First-principles data

With r2SCAN+SOC, we obtain for the Ta-Pd-In compound TaPd2In (P4/mmm) a formation energy from the elements of -0.3 eV per atom. With r2SCAN+U, we obtain for Mg3Cr2Si3O12 (Ia-3d) a per-axis rms displacement of Mg atoms from equilibrium at 298 K of 0.104 angstrom, a per-axis rms displacement of Cr atoms from equilibrium at 298 K of 0.057 angstrom, a per-axis rms displacement of Si atoms from equilibrium at 298 K of 0.060 angstrom and a per-axis rms displacement of O atoms from equilibrium at 298 K of 0.077 angstrom.